According to DFT (r2SCAN), La$_{2}$Cu$_{2}$In in P4/mbm, #127 has a reflectance (450 nm) of 47 %, a reflectance (550 nm) of 53 %, a reflectance (633 nm) of 52 % and a reflectance (650 nm) of 52 %.
At the DFT (r2SCAN) level, ScRh5 in Cmmm shows a reflectance (450 nm) of 67 %, a reflectance (550 nm) of 69 %, a reflectance (633 nm) of 72 % and a reflectance (650 nm) of 72 %.
At the DFT (r2SCAN) level, Pd$_{6}$AgZn in P4/mmm, #123 shows a reflectance (450 nm) of 62 %, a reflectance (550 nm) of 63 %, a reflectance (633 nm) of 65 % and a reflectance (650 nm) of 65 %.
At the r²SCAN+rVV10 level, CsCuPaS$_{4}$ in P2$_{1}$/m, #11 shows a reflectance (450 nm) of 26 %, a reflectance (550 nm) of 38 %, a reflectance (633 nm) of 34 % and a reflectance (650 nm) of 34 %.
According to DFT (r2SCAN), Sr2Pt3 in Cmce has a reflectance (450 nm) of 44 %, a reflectance (550 nm) of 45 %, a reflectance (633 nm) of 43 % and a reflectance (650 nm) of 43 %.
According to DFT (r2SCAN), V$_{6}$MnIn in Pm$\bar{3}$, #200 has a reflectance (450 nm) of 56 %, a reflectance (550 nm) of 60 %, a reflectance (633 nm) of 65 % and a reflectance (650 nm) of 66 %.
According to DFT (r2SCAN), Y3MgAgAu2Al2 in Amm2 has a reflectance (450 nm) of 53 %, a reflectance (550 nm) of 58 %, a reflectance (633 nm) of 57 % and a reflectance (650 nm) of 57 %.
According to DFT (r2SCAN), Cu$_{5}$Zn in C2/m, #12 has a reflectance (450 nm) of 58 %, a reflectance (550 nm) of 70 %, a reflectance (633 nm) of 87 % and a reflectance (650 nm) of 90 %.
According to DFT (r2SCAN), Nb$_{2}$NiRh in P4/mmm, #123 has a reflectance (450 nm) of 57 %, a reflectance (550 nm) of 65 %, a reflectance (633 nm) of 68 % and a reflectance (650 nm) of 68 %.
At the r²SCAN+rVV10 level, CaHf$_{4}$Se$_{8}$ in R$\bar{3}$m, #166 shows a reflectance (450 nm) of 36 %, a reflectance (550 nm) of 33 %, a reflectance (633 nm) of 25 % and a reflectance (650 nm) of 23 %.
At the DFT (r2SCAN) level, Ta$_{5}$Nb$_{7}$ in Cmmm, #65 shows a reflectance (450 nm) of 51 %, a reflectance (550 nm) of 46 %, a reflectance (633 nm) of 50 % and a reflectance (650 nm) of 53 %.
According to DFT (r2SCAN), AgAu$_{2}$ in Immm, #71 has a reflectance (450 nm) of 40 %, a reflectance (550 nm) of 82 %, a reflectance (633 nm) of 92 % and a reflectance (650 nm) of 92 %.
At the DFT (r2SCAN) level, Mg2RuIn in Imm2 shows a reflectance (450 nm) of 48 %, a reflectance (550 nm) of 48 %, a reflectance (633 nm) of 47 % and a reflectance (650 nm) of 48 %.
At the r²SCAN+rVV10 level, AuIn2Se in Cmc21 shows a reflectance (450 nm) of 53 %, a reflectance (550 nm) of 50 %, a reflectance (633 nm) of 49 % and a reflectance (650 nm) of 49 %.
At the DFT (r2SCAN) level, Cm$_{3}$CoAl$_{3}$Ge$_{2}$ in P$\bar{6}$2m, #189 shows a reflectance (450 nm) of 52 %, a reflectance (550 nm) of 52 %, a reflectance (633 nm) of 54 % and a reflectance (650 nm) of 54 %.
According to DFT (r2SCAN), ordered Mg$_{0.75}$Zn$_{0.25}$Pd$_{3}$ in P4/mmm, #123 has a reflectance (450 nm) of 62 %, a reflectance (550 nm) of 59 %, a reflectance (633 nm) of 58 % and a reflectance (650 nm) of 59 %.
According to r²SCAN+rVV10, SrZrSb2 in R3m has a reflectance (450 nm) of 39 %, a reflectance (550 nm) of 32 %, a reflectance (633 nm) of 31 % and a reflectance (650 nm) of 32 %.
At the DFT (r2SCAN) level, Pd6Cu2Sn in C2/m shows a reflectance (450 nm) of 59 %, a reflectance (550 nm) of 65 %, a reflectance (633 nm) of 67 % and a reflectance (650 nm) of 67 %.
According to DFT (r2SCAN), U$_{4}$Al$_{7}$Si$_{5}$ in I4/mmm, #139 has a reflectance (450 nm) of 54 %, a reflectance (550 nm) of 54 %, a reflectance (633 nm) of 59 % and a reflectance (650 nm) of 60 %.
At the DFT (r2SCAN) level, HfCu$_{4}$Al$_{8}$ in I4/mmm, #139 shows a reflectance (450 nm) of 60 %, a reflectance (550 nm) of 64 %, a reflectance (633 nm) of 65 % and a reflectance (650 nm) of 65 %.
According to DFT (r2SCAN), Nb2PtS5 in C2/m has a reflectance (450 nm) of 38 %, a reflectance (550 nm) of 34 %, a reflectance (633 nm) of 32 % and a reflectance (650 nm) of 31 %.
According to DFT (r2SCAN), NbMoC in Fdd2, #43 has a reflectance (450 nm) of 52 %, a reflectance (550 nm) of 53 %, a reflectance (633 nm) of 54 % and a reflectance (650 nm) of 54 %.
According to DFT (r2SCAN), Ca$_{2}$MgPt$_{3}$Zn$_{4}$ in P$\bar{4}$m2, #115 has a reflectance (450 nm) of 57 %, a reflectance (550 nm) of 67 %, a reflectance (633 nm) of 65 % and a reflectance (650 nm) of 65 %.
According to DFT (r2SCAN), Ca$_{6}$Rh$_{2}$Pt in Immm, #71 has a reflectance (450 nm) of 49 %, a reflectance (550 nm) of 49 %, a reflectance (633 nm) of 50 % and a reflectance (650 nm) of 51 %.